DFT results

| Formula | Space group | Theory | Eg^dir − Eg (DD-r2SCANH) [eV] |
|---|---|---|---|
| H-type La2Si2O7 | - | DD-r2SCANH with spin-orbit coupling | 0.03 |
| Bi2 O4 Sr1 | #12 | DD-r2SCANH with spin-orbit coupling | 0.10 |
| O2 Si1 | #122 | DD-r2SCANH | 0.00 |
| YSc3O6 | P21/m | DD-r2SCANH with spin-orbit coupling | 0.00 |
| K2Hg3Ge2Se8 | Aea2 | DD-r2SCANH with spin-orbit coupling | 0.53 |
| Ba2 S3 Zn1 | #62 | DD-r2SCANH with spin-orbit coupling | 0.00 |
| Ge1 Hf3 O8 | #215 | DD-r2SCANH with spin-orbit coupling | 0.03 |
| Br6 Na3 Y1 | #14 | DD-r2SCANH with spin-orbit coupling | 0.00 |
| AgMgInSe3 | Cm | DD-r2SCANH with spin-orbit coupling | 0.02 |
| Cl4 I3 Nb3 Te1 | #156 | DD-r2SCANH with spin-orbit coupling | 0.00 |
| RbK3Hg4Sb4Te10Se2 | Pm | DD-r2SCANH with spin-orbit coupling | 0.00 |
| wurtzite MgSe | - | DD-r2SCANH with spin-orbit coupling | 0.00 |